r²SCAN + SOC gives conduction-band electrons in antimony trioxide in Pccn, orthorhombic a Seebeck coefficient at 300 K (doping 1e+18 per cm³) of -481 μV/K, a Seebeck coefficient at 300 K (doping 1e+19 per cm³) of -286 μV/K, a Seebeck coefficient at 300 K (doping 1e+20 per cm³) of -115 μV/K and a Seebeck coefficient at 300 K (doping 1e+21 per cm³) of -31 μV/K.